Calculations on CaLaGe₃ in Cmcm, #63 with r²SCAN yield an E above hull of 46 meV per atom, a crystal binding energy relative to isolated atoms of 4.25 eV atom⁻¹, a density of states at the Fermi level of 0.37 per eV per atom, a band value of the electronic specific heat coefficient of 4.35 mJ/(mol K²) and a mass density of 5.40 g/cc.
With r²SCAN, we obtain for Sc₄Ru₂Zn in R3̄m, #166 an E above hull of 108 meV per atom, a crystal binding energy relative to isolated atoms of 4.74 eV atom⁻¹, a density of states at the Fermi level of 0.74 per eV per atom, a band value of the electronic specific heat coefficient of 12.25 mJ/(mol K²) and a mass density of 5.66 g/cc.
With r2SCAN+rVV10, we obtain for TaV₂Se₄S₂ in P3m1, #156 an E above hull of 34 meV per atom, a crystal binding energy relative to isolated atoms of 4.87 eV atom⁻¹, a density of states at the Fermi level of 0.23 per eV per atom, a band value of the electronic specific heat coefficient of 4.86 mJ/(mol K²), a mass density of 5.88 g/cc and a SOC-corrected formation energy of -0.960 eV atom⁻¹.
Calculations on Sc₂NH₂ in P3̄m1, #164 with r²SCAN yield an E above hull of 5 meV per atom, a crystal binding energy relative to isolated atoms of 4.82 eV atom⁻¹, a density of states at the Fermi level of 0.30 per eV per atom, a band value of the electronic specific heat coefficient of 3.55 mJ/(mol K²) and a mass density of 3.58 g/cc.
Calculations on NiAu7Zn4 in P-1 with r²SCAN yield an E above hull of 54 meV per atom, a crystal binding energy relative to isolated atoms of 3.00 eV atom⁻¹, a density of states at the Fermi level of 0.28 per eV per atom, a band value of the electronic specific heat coefficient of 8.0 mJ/(mol K²), a mass density of 14.62 g/cc and a SOC-corrected formation energy of -0.135 eV atom⁻¹.
Calculations on clathrate-I Na₄Si₂₃ with r²SCAN yield an E above hull of 28 meV per atom, a crystal binding energy relative to isolated atoms of 4.13 eV atom⁻¹, a density of states at the Fermi level of 0.29 per eV per atom, a band value of the electronic specific heat coefficient of 18.4 mJ/(mol K²) and a mass density of 2.31 g/cc. When Na4Si23 (Pm-3n) is measured, the density is 2.27 g/cm³ (type I clathrate, powder).
With r²SCAN, we obtain for Y₂Cu₄ZnSi₃ in P4̄m2, #115 an E above hull of 9 meV per atom, a crystal binding energy relative to isolated atoms of 4.48 eV atom⁻¹, a density of states at the Fermi level of 0.30 per eV per atom, a band value of the electronic specific heat coefficient of 7.1 mJ/(mol K²) and a mass density of 6.13 g/cc.
With r²SCAN, we obtain for Sr2ZnGa3Ge4 in P-4m2 an E above hull of 61 meV per atom, a crystal binding energy relative to isolated atoms of 3.27 eV atom⁻¹, a density of states at the Fermi level of 0.21 per eV per atom, a band value of the electronic specific heat coefficient of 4.9 mJ/(mol K²) and a mass density of 5.74 g/cc.